DFT results

Formula; Space group; Method; Permittivity at 633 nm (ε1); Permittivity at 633 nm (ε2)
monoclinic NbBiSe; C2/m, #12; DFT-r2SCAN; 8.3; 17